Computed values

We ran r2SCAN meta-GGA on Sr10Mg9Si10 (P-4) and found that its total magnetic moment is 0.00 μB per formula unit.
When AgHg<sub>2</sub>AsCl<sub>2</sub> (I-42d) is calculated with r2SCAN+D4, the net moment is 0.00 μB per formula unit.
When ZnSeO3 (Pnma) is calculated with HSE06 hybrid DFT, the net magnetic moment is 0.00 μB/formula unit.
We ran r2SCAN meta-GGA on Sr<sub>6</sub>V<sub>9</sub>O<sub>2</sub>S<sub>22</sub> (P-1) and found that its magnetic moment per formula unit is 11.00 μB.